First-principles data

Ti₈Al₃ (C2/m), In_Al defect (next to 12 Ti), 1 out of 9
functional: DFT-HSE06
density of states within about 0.4 eV of the Fermi level: 0.627 states/eV per atom

TaW₆Mo (P4/mmm), Hf_Ta defect, 1 out of 4
functional: DFT-PBEsol
density of states within about 0.4 eV of the Fermi level: 0.420 states/eV per atom

FeIr₇ (Fm3̄m)
functional: vdW-DF-cx
density of states within about 0.4 eV of the Fermi level: 0.974 states/eV per atom
largest spin moment on one atom: 2.531 μB

Ta4Te5S3 (Cm)
functional: optB88-vdW
density of states within about 0.4 eV of the Fermi level: 0.644 states/eV per atom

Ir3RhIn4 (I4/mmm)
functional: DFT (LDA)
density of states within about 0.4 eV of the Fermi level: 0.499 states/eV per atom

MoTi₃S₄Se₄ (P3m1)
functional: rev-vdW-DF2
density of states within about 0.4 eV of the Fermi level: 0.419 states/eV per atom

MgFeCu2N (P4/mmm)
functional: PBEsol+SOC
density of states within about 0.4 eV of the Fermi level: 0.554 states/eV per atom
largest spin moment on one atom: 1.715 μB
largest orbital moment on one atom, in size: 0.071 μB

Ba₃Pd₄Zn₄ (I4̄3m)
functional: r2SCAN-L
density of states within about 0.4 eV of the Fermi level: 0.562 states/eV per atom